TiSTe (space group P-6m2), on the lattice of MoSTe
functional: PBEsol+DMFT
electronic specific heat coefficient C$_{el}$/T: 7.437 mJ/(mol K²)

MnAl$_2$ (space group #123), lattice fixed to that of MnGa$_2$
functional: PBEsol+DMFT
electronic specific heat coefficient C$_{el}$/T: 19.104 mJ/(mol K²)

FeRuRh$_4$ (space group #47)
functional: r2SCAN
hull distance: 78 meV per atom
cohesive energy E$_c$: 5.46 eV atom⁻¹
density of states at the Fermi level: 1.04 per eV per atom
bare Sommerfeld coefficient: 14.70 mJ/(mol K²)
crystallographic density D$_x$: 11.65 g/cm³

CsRbAgCl$_4$ (space group #63)
functional: r2SCAN+rVV10
hull distance: 32 meV per atom
cohesive energy E$_c$: 3.06 eV atom⁻¹
density of states at the Fermi level: 0.38 per eV per atom
bare Sommerfeld coefficient: 6.23 mJ/(mol K²)
crystallographic density D$_x$: 3.67 g/cm³

CaRhZn (space group #62)
functional: r2SCAN
hull distance: 34 meV per atom
cohesive energy E$_c$: 3.48 eV atom⁻¹
density of states at the Fermi level: 0.41 per eV per atom
bare Sommerfeld coefficient: 2.88 mJ/(mol K²)
crystallographic density D$_x$: 6.06 g/cm³

Ti6Al2C (space group Fm-3m)
functional: r2SCAN
hull distance: 48 meV per atom
cohesive energy E$_c$: 5.22 eV atom⁻¹
density of states at the Fermi level: 1.16 per eV per atom
bare Sommerfeld coefficient: 24.66 mJ/(mol K²)
crystallographic density D$_x$: 4.21 g/cm³

BaSr3Sb2O (space group I4mm)
functional: r2SCAN+rVV10
C$_V$ at 50 K: 80.5 J/(mol K)
C$_V$ at 100 K: 131.6 J/(mol K)
C$_V$ at 200 K: 159.6 J/(mol K)
C$_V$ at 298 K: 167.3 J/(mol K)
C$_V$ at 600 K: 172.9 J/(mol K)
C$_V$ at 1000 K: 173.6 J/(mol K)

Mg$_3$MnTa$_2$N$_6$ (space group #12)
functional: r2SCAN
hull distance: 45 meV per atom
cohesive energy E$_c$: 5.59 eV atom⁻¹
density of states at the Fermi level: 0.10 per eV per atom
bare Sommerfeld coefficient: 2.8 mJ/(mol K²)
crystallographic density D$_x$: 7.54 g/cm³
E$_{form}$ (SOC): -1.167 eV atom⁻¹

Ru2Si (space group Pnma)
functional: r2SCAN
vibrational contribution to the entropy at 50 K: 4.2 J/(mol K)
vibrational contribution to the entropy at 100 K: 20.4 J/(mol K)
vibrational contribution to the entropy at 200 K: 53.7 J/(mol K)
vibrational contribution to the entropy at 298 K: 79.2 J/(mol K)
vibrational contribution to the entropy at 600 K: 128.4 J/(mol K)
vibrational contribution to the entropy at 1000 K: 165.9 J/(mol K)

Ta$_2$Ni$_9$Au (space group #123)
functional: r2SCAN
hull distance: 32 meV per atom
cohesive energy E$_c$: 5.30 eV atom⁻¹
density of states at the Fermi level: 0.25 per eV per atom
bare Sommerfeld coefficient: 7.2 mJ/(mol K²)
crystallographic density D$_x$: 12.45 g/cm³
E$_{form}$ (SOC): -0.209 eV atom⁻¹

In$_2$SbAs (space group #115)
functional: r2SCAN+rVV10, harmonic
highest lattice vibrational frequency from the r2SCAN meta-GGA: 212 cm-1
r2SCAN vibrational entropy at 298 K: 164.8 J/(mol K)
largest imaginary phonon frequency (r2SCAN, given as negative, 0 if none): 0 cm-1
RMS displacement of Sb along one axis at 0 K (r2SCAN): 0.04 Å
centroid of the Sb-projected phonon DOS calculated with r2SCAN: 127 cm-1
average force constant of the Sb atoms from the r2SCAN meta-GGA: 142 N/m

SrPd2GeP (space group I4mm)
functional: PBEsol+DMFT
electronic specific heat coefficient C$_{el}$/T: 4.305 mJ/(mol K²)

Pd$_3$TlH (space group #221)
functional: r2SCAN
hull distance: 0.0 meV per atom
cohesive energy E$_c$: 3.63 eV atom⁻¹
density of states at the Fermi level: 0.08 per eV per atom
bare Sommerfeld coefficient: 0.95 mJ/(mol K²)
crystallographic density D$_x$: 12.72 g/cm³
E$_{form}$ (SOC): -0.283 eV atom⁻¹

Mg$_2$Pd$_6$Cu (space group #136)
functional: r2SCAN
hull distance: 4 meV per atom
cohesive energy E$_c$: 3.98 eV atom⁻¹
density of states at the Fermi level: 0.21 per eV per atom
bare Sommerfeld coefficient: 4.41 mJ/(mol K²)
crystallographic density D$_x$: 9.39 g/cm³

Zr4PtAg (space group P4/mmm)
functional: r2SCAN
hull distance: 28 meV per atom
cohesive energy E$_c$: 5.65 eV atom⁻¹
density of states at the Fermi level: 0.48 per eV per atom
bare Sommerfeld coefficient: 6.78 mJ/(mol K²)
crystallographic density D$_x$: 8.93 g/cm³
E$_{form}$ (SOC): -0.427 eV atom⁻¹

BaRh$_6$Si$_4$ (space group #187)
functional: r2SCAN
hull distance: 35 meV per atom
cohesive energy E$_c$: 5.68 eV atom⁻¹
density of states at the Fermi level: 0.32 per eV per atom
bare Sommerfeld coefficient: 8.2 mJ/(mol K²)
crystallographic density D$_x$: 8.67 g/cm³

Ag$_3$InBr$_8$ (space group #12)
functional: r2SCAN+rVV10
hull distance: 17 meV per atom
cohesive energy E$_c$: 2.55 eV atom⁻¹
density of states at the Fermi level: 0.58 per eV per atom
bare Sommerfeld coefficient: 16.4 mJ/(mol K²)
crystallographic density D$_x$: 5.37 g/cm³

Sc4IrBi2 (space group I4/mcm)
functional: r2SCAN
hull distance: 0.0 meV per atom
cohesive energy E$_c$: 4.84 eV atom⁻¹
density of states at the Fermi level: 0.33 per eV per atom
bare Sommerfeld coefficient: 5.39 mJ/(mol K²)
crystallographic density D$_x$: 7.65 g/cm³
E$_{form}$ (SOC): -0.845 eV atom⁻¹

MgCrRh$_4$Ga$_2$ (space group #123)
functional: r2SCAN
hull distance: 0.0 meV per atom
cohesive energy E$_c$: 4.71 eV atom⁻¹
density of states at the Fermi level: 0.50 per eV per atom
bare Sommerfeld coefficient: 9.36 mJ/(mol K²)
crystallographic density D$_x$: 9.51 g/cm³

Ti2CdC (space group P63/mmc)
functional: r2SCAN
vibrational contribution to the entropy at 50 K: 8.4 J/(mol K)
vibrational contribution to the entropy at 100 K: 28.0 J/(mol K)
vibrational contribution to the entropy at 200 K: 65.6 J/(mol K)
vibrational contribution to the entropy at 298 K: 95.6 J/(mol K)
vibrational contribution to the entropy at 600 K: 157.6 J/(mol K)
vibrational contribution to the entropy at 1000 K: 206.4 J/(mol K)

Na$_2$PtBr$_5$ (space group #63)
functional: r2SCAN+rVV10
hull distance: 68 meV per atom
cohesive energy E$_c$: 2.98 eV atom⁻¹
density of states at the Fermi level: 0.06 per eV per atom
bare Sommerfeld coefficient: 1.20 mJ/(mol K²)
crystallographic density D$_x$: 4.56 g/cm³
E$_{form}$ (SOC): -1.004 eV atom⁻¹

Hf$_2$TcIr (space group #225)
functional: r2SCAN
hull distance: 0.0 meV per atom
cohesive energy E$_c$: 7.45 eV atom⁻¹
density of states at the Fermi level: 0.15 per eV per atom
bare Sommerfeld coefficient: 1.40 mJ/(mol K²)
crystallographic density D$_x$: 15.66 g/cm³
E$_{form}$ (SOC): -0.938 eV atom⁻¹

ZrMoN2 (space group P-6m2)
functional: PET-OMAD-S (machine-learned potential)
wavenumber of the lowest-lying optical phonon at the Brillouin zone centre (negative if imaginary): 150.0 cm-1
coefficient of linear expansion at 300 K averaged over the three principal axes: 7.135 ppm/°C
basal-plane linear expansion coefficient α$_⊥$ at 300 K: 14.57 ppm/°C
linear thermal expansion coefficient parallel to the c axis at 300 K: -7.731 ppm/°C
Grüneisen coefficient at a temperature of 300 K: 1.938
Cp (300 K): 79.56 J/(mol K)

Y2Fe9Al8 (space group R-3m)
functional: r2SCAN
hull distance: 11 meV per atom
cohesive energy E$_c$: 4.47 eV atom⁻¹
density of states at the Fermi level: 0.38 per eV per atom
bare Sommerfeld coefficient: 16.9 mJ/(mol K²)
crystallographic density D$_x$: 5.37 g/cm³